Computed values

With PET-OMAD-S (machine-learned potential), we obtain for SrMgSn in Pnma a lowest q = 0 optical phonon frequency ν_opt (minus sign if imaginary) of 59.46 1/cm, a linear CTE α_avg (300 K) of 18.70 ×10⁻⁶ K⁻¹, a Grüneisen coefficient at a temperature of 300 K of 1.443, a constant-pressure heat capacity at 300 K of 73.83 J/(mol K) and a S at 298.15 K of 119.43 J/(mol K).

With PET-OMAD-S (machine-learned potential), we obtain for CaAuP in P63/mmc a lowest q = 0 optical phonon frequency ν_opt (minus sign if imaginary) of 58.69 1/cm, a linear CTE α_avg (300 K) of 17.05 ×10⁻⁶ K⁻¹, an α_⊥c(300 K) of 11.71 ×10⁻⁶ K⁻¹, an α_c at 300 K of 27.73 ×10⁻⁶ K⁻¹, a Grüneisen coefficient at a temperature of 300 K of 1.778 and a constant-pressure heat capacity at 300 K of 72.27 J/(mol K).

With PET-OMAD-S (machine-learned potential), we obtain for TiRhAl2 in P4/mmm a lowest q = 0 optical phonon frequency ν_opt (minus sign if imaginary) of 161.2 1/cm, a linear CTE α_avg (300 K) of 9.244 ×10⁻⁶ K⁻¹, a Grüneisen coefficient at a temperature of 300 K of 1.481, a constant-pressure heat capacity at 300 K of 90.48 J/(mol K) and a S at 298.15 K of 100.68 J/(mol K).

With PBEsol, we obtain for Sc3YAl2N6 in P-3m1 a lowest q = 0 optical phonon frequency ν_opt (minus sign if imaginary) of 97.02 1/cm, a linear CTE α_avg (300 K) of 8.657 ×10⁻⁶ K⁻¹, a Grüneisen coefficient at a temperature of 300 K of 1.893, a constant-pressure heat capacity at 300 K of 229.9 J/(mol K) and a S at 298.15 K of 196.9 J/(mol K).

With PBEsol, we obtain for TiAg2 in P6/mmm a lowest q = 0 optical phonon frequency ν_opt (minus sign if imaginary) of 20.03 1/cm, a linear CTE α_avg (300 K) of 11.56 ×10⁻⁶ K⁻¹, an α_⊥c(300 K) of 12.63 ×10⁻⁶ K⁻¹, an α_c at 300 K of 9.427 ×10⁻⁶ K⁻¹, a Grüneisen coefficient at a temperature of 300 K of 1.833 and a constant-pressure heat capacity at 300 K of 74.58 J/(mol K).

With PET-OMAD-S (machine-learned potential), we obtain for Sc2InN3 in P2/m a lowest q = 0 optical phonon frequency ν_opt (minus sign if imaginary) of 121.3 1/cm, a linear CTE α_avg (300 K) of 9.473 ×10⁻⁶ K⁻¹, a Grüneisen coefficient at a temperature of 300 K of 1.925, a constant-pressure heat capacity at 300 K of 121.26 J/(mol K) and a S at 298.15 K of 114.42 J/(mol K).

Calculations on MgTiRuIr in F-43m with r²SCAN yield a lowest q = 0 optical phonon frequency ν_opt (minus sign if imaginary) of 163.4 1/cm, a linear CTE α_avg (300 K) of 7.787 ×10⁻⁶ K⁻¹, a Grüneisen coefficient at a temperature of 300 K of 1.767, a constant-pressure heat capacity at 300 K of 93.68 J/(mol K) and a S at 298.15 K of 115.48 J/(mol K).

With PBEsol, we obtain for AlInN2 in Pmc21 a lowest q = 0 optical phonon frequency ν_opt (minus sign if imaginary) of 92.77 1/cm, a linear CTE α_avg (300 K) of 3.614 ×10⁻⁶ K⁻¹, a Grüneisen coefficient at a temperature of 300 K of 0.788, a constant-pressure heat capacity at 300 K of 70.36 J/(mol K) and a S at 298.15 K of 65.84 J/(mol K).

With PET-OMAD-S (machine-learned potential), we obtain for ScCuSe2 in C2/m a lowest q = 0 optical phonon frequency ν_opt (minus sign if imaginary) of 70.97 1/cm, a linear CTE α_avg (300 K) of 13.15 ×10⁻⁶ K⁻¹, a Grüneisen coefficient at a temperature of 300 K of 1.176, a constant-pressure heat capacity at 300 K of 96.12 J/(mol K) and a S at 298.15 K of 142.04 J/(mol K).

With PET-OMAD-S (machine-learned potential), we obtain for Ta2WTi in F-43m a lowest q = 0 optical phonon frequency ν_opt (minus sign if imaginary) of 88.72 1/cm, a linear CTE α_avg (300 K) of 8.111 ×10⁻⁶ K⁻¹, a Grüneisen coefficient at a temperature of 300 K of 1.809, a constant-pressure heat capacity at 300 K of 97.16 J/(mol K) and a S at 298.15 K of 157.12 J/(mol K).

Calculations on Au2O3 in Fdd2 with PET-OMAD-S (machine-learned potential) yield a lowest q = 0 optical phonon frequency ν_opt (minus sign if imaginary) of 86.91 1/cm, a linear CTE α_avg (300 K) of 5.587 ×10⁻⁶ K⁻¹, a Grüneisen coefficient at a temperature of 300 K of 0.569, a constant-pressure heat capacity at 300 K of 96.35 J/(mol K) and a S at 298.15 K of 110.30 J/(mol K). Experiment gives it a heat capacity of 114.01 J/(mol K) (298 K) and a standard entropy of 125.5 J/(mol K) (298 K).

With r²SCAN, we obtain for MgCd3Te4 in I-42m a lowest q = 0 optical phonon frequency ν_opt (minus sign if imaginary) of 39.17 1/cm, a linear CTE α_avg (300 K) of 5.476 ×10⁻⁶ K⁻¹, a Grüneisen coefficient at a temperature of 300 K of 0.569, a constant-pressure heat capacity at 300 K of 193.68 J/(mol K) and a S at 298.15 K of 362.24 J/(mol K).

With r²SCAN, we obtain for HfAuGa in F-43m a lowest q = 0 optical phonon frequency ν_opt (minus sign if imaginary) of 157.0 1/cm, a linear CTE α_avg (300 K) of 7.697 ×10⁻⁶ K⁻¹, a Grüneisen coefficient at a temperature of 300 K of 1.608, a constant-pressure heat capacity at 300 K of 72.69 J/(mol K) and a S at 298.15 K of 112.02 J/(mol K).

Calculations on MoIr2Al in P4/mmm with r²SCAN yield a lowest q = 0 optical phonon frequency ν_opt (minus sign if imaginary) of 114.1 1/cm, a linear CTE α_avg (300 K) of 7.054 ×10⁻⁶ K⁻¹, a Grüneisen coefficient at a temperature of 300 K of 2.266, a constant-pressure heat capacity at 300 K of 93.68 J/(mol K) and a S at 298.15 K of 119.44 J/(mol K).

Calculations on Hf2SnGeO8 in Cmmm with r²SCAN yield a lowest q = 0 optical phonon frequency ν_opt (minus sign if imaginary) of 87.62 1/cm, a linear CTE α_avg (300 K) of 3.459 ×10⁻⁶ K⁻¹, a Grüneisen coefficient at a temperature of 300 K of 0.884, a constant-pressure heat capacity at 300 K of 223.2 J/(mol K) and a S at 298.15 K of 210.5 J/(mol K).

With PBEsol, we obtain for BaCa2P2 in P-3m1 a lowest q = 0 optical phonon frequency ν_opt (minus sign if imaginary) of 84.89 1/cm, a linear CTE α_avg (300 K) of 12.02 ×10⁻⁶ K⁻¹, a Grüneisen coefficient at a temperature of 300 K of 1.159, a constant-pressure heat capacity at 300 K of 118.90 J/(mol K) and a S at 298.15 K of 171.40 J/(mol K).

Calculations on CaLaS2 in P4/mmm with r²SCAN yield a lowest q = 0 optical phonon frequency ν_opt (minus sign if imaginary) of 113.0 1/cm, a linear CTE α_avg (300 K) of 11.73 ×10⁻⁶ K⁻¹, an α_⊥c(300 K) of 11.53 ×10⁻⁶ K⁻¹, an α_c at 300 K of 12.13 ×10⁻⁶ K⁻¹, a Grüneisen coefficient at a temperature of 300 K of 1.619 and a constant-pressure heat capacity at 300 K of 95.40 J/(mol K).

With r²SCAN, we obtain for SrTa2O6 in P-31m a lowest q = 0 optical phonon frequency ν_opt (minus sign if imaginary) of 10.09 1/cm, a linear CTE α_avg (300 K) of 6.740 ×10⁻⁶ K⁻¹, a Grüneisen coefficient at a temperature of 300 K of 0.834, a constant-pressure heat capacity at 300 K of 171.45 J/(mol K) and a S at 298.15 K of 199.53 J/(mol K).

Calculations on Ca2AuP in Fm-3m with PET-OMAD-S (machine-learned potential) yield a lowest q = 0 optical phonon frequency ν_opt (minus sign if imaginary) of 88.07 1/cm, a linear CTE α_avg (300 K) of 17.54 ×10⁻⁶ K⁻¹, a Grüneisen coefficient at a temperature of 300 K of 1.682, a constant-pressure heat capacity at 300 K of 98.00 J/(mol K) and a S at 298.15 K of 156.76 J/(mol K).

With PBEsol, we obtain for Y2AgSi in Fm-3m a lowest q = 0 optical phonon frequency ν_opt (minus sign if imaginary) of 94.74 1/cm, a linear CTE α_avg (300 K) of 11.06 ×10⁻⁶ K⁻¹, a Grüneisen coefficient at a temperature of 300 K of 1.462, a constant-pressure heat capacity at 300 K of 99.32 J/(mol K) and a S at 298.15 K of 164.24 J/(mol K).

Calculations on tetragonal HfO2 (at 7.5 GPa) with PET-OMAD-S (machine-learned potential) yield a lowest q = 0 optical phonon frequency ν_opt (minus sign if imaginary) of 113.0 1/cm, a linear CTE α_avg (300 K) of 9.677 ×10⁻⁶ K⁻¹, an α_⊥c(300 K) of 8.298 ×10⁻⁶ K⁻¹, an α_c at 300 K of 12.43 ×10⁻⁶ K⁻¹, a Grüneisen coefficient at a temperature of 300 K of 2.285 and a constant-pressure heat capacity at 300 K of 57.27 J/(mol K). As measured, HfO2 (monoclinic, P21/c) at ambient pressure has a linear thermal expansion coefficient of 6.5 10⁻⁶/K (273 to 673 K), a linear thermal expansion coefficient of 6.1 10⁻⁶/K and a linear thermal expansion coefficient of 6.4 10⁻⁶/K (ceramic, mean up to the stated temperature). As measured, HfO2 (phase not stated) at ambient pressure has a heat capacity of 60.27 J/(mol K).

With PET-OMAD-S (machine-learned potential), we obtain for HfSnGe2O8 in Cmmm a lowest q = 0 optical phonon frequency ν_opt (minus sign if imaginary) of 86.46 1/cm, a linear CTE α_avg (300 K) of 4.396 ×10⁻⁶ K⁻¹, a Grüneisen coefficient at a temperature of 300 K of 0.982, a constant-pressure heat capacity at 300 K of 223.8 J/(mol K) and a S at 298.15 K of 208.8 J/(mol K).

With PET-OMAD-S (machine-learned potential), we obtain for SnHfO3 in R3m a lowest q = 0 optical phonon frequency ν_opt (minus sign if imaginary) of 118.6 1/cm, a linear CTE α_avg (300 K) of 2.400 ×10⁻⁶ K⁻¹, a Grüneisen coefficient at a temperature of 300 K of 0.369, a constant-pressure heat capacity at 300 K of 103.80 J/(mol K) and a S at 298.15 K of 130.40 J/(mol K).

With PBEsol, we obtain for ZrSn3O8 in Pmmm a lowest q = 0 optical phonon frequency ν_opt (minus sign if imaginary) of 70.38 1/cm, a linear CTE α_avg (300 K) of 2.711 ×10⁻⁶ K⁻¹, a Grüneisen coefficient at a temperature of 300 K of 0.610, a constant-pressure heat capacity at 300 K of 228.1 J/(mol K) and a S at 298.15 K of 226.1 J/(mol K).